{"formula": "hexagonal ErV2B6", "sg": "P6/mmm, no. 191", "xc": "DFT (PBE)", "unit cell volume (Z = 1) [Å³]": 80.55}
{"formula": "1T-Lu2CCl2", "xc": "DFT (LDA)", "unit-cell volume (Z = 1) [Å³]": 94.87}
{"formula": "PbSnP2", "sg": "P-6m2", "xc": "PET-MAD-S 1.6 (machine-learned potential)", "unit cell volume (Z = 1) [Å³]": 109.9, "volume per atom [Å³]": 27.48}
{"formula": "tetragonal Pb5SnS6", "sg": "P4/mmm, no. 123", "xc": "optPBE-vdW", "cell volume (12 atoms) [Å³]": 325.6, "volume per atom [Å³]": 27.13}